Simulation summary

monoclinic ZrO2, nearest-neighbor Ta_Zr–C_O pair / HSE06 (remark: the host may rearrange around C_O–Ta_Zr(+7); C_O–Ta_Zr(+7) may not be converged; shallow levels aren't counted) / most positive stable charge state: 7 e
4H-SiC, nearest-neighbor Cl_C–B_C pair / HSE06 (remark: shallow levels aren't counted) / most positive stable charge state: 2 e / lowest charge at which the defect is stable: -2 e
wurtzite AlN [P63mc], Mg on Al's site next to Mg on Al's site / HSE06 (remark: shallow levels aren't counted) / most positive stable charge state: 1 e / lowest charge at which the defect is stable: -2 e